DFT results

With HSE06+BSE, we obtain for BaC4O4 (space group I41/amd) an EB of the lowest-lying direct exciton of 2.915 eV, an optical gap (lowest bright exciton) of 4.357 eV and a refractive index at λ = 589 nm from the Bethe–Salpeter equation of 1.727. With HSE06+BSE, we obtain for Ba3SrNb2O9 (space group P-3m1, no. 164) ((10-10) in-plane biaxial strain of -3%) an EB of the lowest-lying direct exciton of 0.647 eV and a refractive index at λ = 589 nm from the Bethe–Salpeter equation of 2.215. Calculations on hexagonal LiO (uniaxial strain ∥ [1-100]: +1.5%) with HSE06+BSE yield an EB of the lowest-lying direct exciton of 2.574 eV. With HSE06+BSE, we obtain for KAgC2N2 (space group R-3m, no. 166) an EB of the lowest-lying direct exciton of 1.665 eV, an optical gap (lowest bright exciton) of 3.111 eV and a refractive index at λ = 589 nm from the Bethe–Salpeter equation of 1.809. As measured, KAgC2N2 (P-31c) has a refractive index of 1.625 (single crystal, at 589 nm, along c, 298 K). With HSE06+BSE, we obtain for Sr2AlO3H (space group I4mm, no. 107) ((110) in-plane biaxial strain of -3%) an EB of the lowest-lying direct exciton of 0.672 eV, an optical gap (lowest bright exciton) of 5.387 eV and a refractive index at λ = 589 nm from the Bethe–Salpeter equation of 2.030. Calculations on LaAlF6 (space group Fm-3m, no. 225) with G0W0+BSE (remark: doubtful) yield an EB of the lowest-lying direct exciton of 3.065 eV, an optical gap (lowest bright exciton) of 8.595 eV and a refractive index at λ = 589 nm from the Bethe–Salpeter equation of 1.346. Calculations on SrMgZn2F8 (space group Cmmm, no. 65) (ε_biax = +2.4% in the (001) plane, all other strains zero) with HSE06+BSE yield an EB of the lowest-lying direct exciton of 2.020 eV, an optical gap (lowest bright exciton) of 5.864 eV and a refractive index at λ = 589 nm from the Bethe–Salpeter equation of 1.533. Calculations on K2NaNbO8 (space group I-42m) with HSE06+BSE yield an EB of the lowest-lying direct exciton of 2.809 eV and an optical gap (lowest bright exciton) of 3.295 eV. With HSE06+BSE, we obtain for LiNO3 (space group R-3c, no. 167) an EB of the lowest-lying direct exciton of 4.553 eV. Calculations on CaF2 (space group Fm-3m) (+3% biaxial strain in the (110) plane, other dimensions held) with HSE06+BSE yield an EB of the lowest-lying direct exciton of 1.360 eV, an optical gap (lowest bright exciton) of 7.811 eV and a refractive index at λ = 589 nm from the Bethe–Salpeter equation of 1.561. When unstrained CaF2 (Fm-3m) is measured, the exciton binding energy is 1 eV (single crystal, from exciton peak to conduction band bottom, spectra accuracy about 0.6 eV, X-ray emission/quantum yield spectra). When unstrained CaF2 (fluorite, Fm-3m) is measured, the refractive index is 1.434 (visible light). With HSE06+BSE, we obtain for C2H4O2SSe (space group Pc) (-3% uniaxial strain along [010]) an EB of the lowest-lying direct exciton of 1.957 eV and a refractive index at λ = 589 nm from the Bethe–Salpeter equation of 1.886. Calculations on SiH4 (space group I-43m) (at 1 GPa) with HSE06+BSE yield an EB of the lowest-lying direct exciton of 1.487 eV, an optical gap (lowest bright exciton) of 6.463 eV and a refractive index at λ = 589 nm from the Bethe–Salpeter equation of 1.858. Calculations on ScCl3 (space group C2/m, no. 12) (external pressure of 2 GPa) with HSE06+BSE yield an EB of the lowest-lying direct exciton of 0.944 eV, an optical gap (lowest bright exciton) of 3.666 eV and a refractive index at λ = 589 nm from the Bethe–Salpeter equation of 2.127. Calculations on AgBaIrH6 (space group F-43m, no. 216) with HSE06+BSE yield an EB of the lowest-lying direct exciton of 0.571 eV and a refractive index at λ = 589 nm from the Bethe–Salpeter equation of 2.430. With HSE06+BSE, we obtain for Ba2LaNbO6 (space group C2/m, no. 12) (uniaxial strain ∥ [010]: -3%) (remark: doubtful) an EB of the lowest-lying direct exciton of 0.645 eV, an optical gap (lowest bright exciton) of 4.314 eV and a refractive index at λ = 589 nm from the Bethe–Salpeter equation of 2.237. With HSE06+BSE, we obtain for CdI2-type SiS2 ((0001) in-plane biaxial strain of +3%) an EB of the lowest-lying direct exciton of 0.366 eV. With HSE06+BSE, we obtain for ordered Cs0.5K0.5HCl2 (space group I422, no. 97) an EB of the lowest-lying direct exciton of 1.025 eV, an optical gap (lowest bright exciton) of 5.504 eV and a refractive index at λ = 589 nm from the Bethe–Salpeter equation of 1.746. With G0W0+BSE, we obtain for CaSnF6 (space group P312) (at 16 GPa) an EB of the lowest-lying direct exciton of 2.030 eV, an optical gap (lowest bright exciton) of 8.031 eV and a refractive index at λ = 589 nm from the Bethe–Salpeter equation of 1.523. With HSE06+BSE, we obtain for Zn2SiO4 (space group I-42m) an EB of the lowest-lying direct exciton of 0.542 eV, an optical gap (lowest bright exciton) of 4.586 eV and a refractive index at λ = 589 nm from the Bethe–Salpeter equation of 1.758. Experimentally, Zn2SiO4 (willemite, R-3) has a refractive index of 1.691 (at 589 nm). Calculations on Ge3CO8 (space group C2) with HSE06+BSE yield an EB of the lowest-lying direct exciton of 1.467 eV, an optical gap (lowest bright exciton) of 4.549 eV and a refractive index at λ = 589 nm from the Bethe–Salpeter equation of 1.722. Calculations on rhombohedral BiFeO3 (space group R3c, no. 161) with HSE06+BSE yield an EB of the lowest-lying direct exciton of 0.355 eV, an optical gap (lowest bright exciton) of 3.171 eV and a refractive index at λ = 589 nm from the Bethe–Salpeter equation of 2.699. Experimentally, BiFeO3 (R3c) has a refractive index of 2.6 (film, at 635 nm, transmission). With G0W0+BSE, we obtain for Sc2Si4O11 (space group P-1, no. 2) (using the Al2Si4O11 cell parameters) an EB of the lowest-lying direct exciton of 1.889 eV, an optical gap (lowest bright exciton) of 5.891 eV and a refractive index at λ = 589 nm from the Bethe–Salpeter equation of 1.641. With G0W0+BSE, we obtain for Rb2SnCl6 (space group P-3m1, no. 164) an EB of the lowest-lying direct exciton of 1.516 eV, an optical gap (lowest bright exciton) of 4.650 eV and a refractive index at λ = 589 nm from the Bethe–Salpeter equation of 1.700. Experiment gives Rb2SnCl6 (Fm-3m) a refractive index of 1.658 (at 589 nm). Calculations on C5H11NO5 (space group Cc, no. 9) with HSE06+BSE yield an EB of the lowest-lying direct exciton of 4.110 eV, an optical gap (lowest bright exciton) of 5.603 eV and a refractive index at λ = 589 nm from the Bethe–Salpeter equation of 1.640.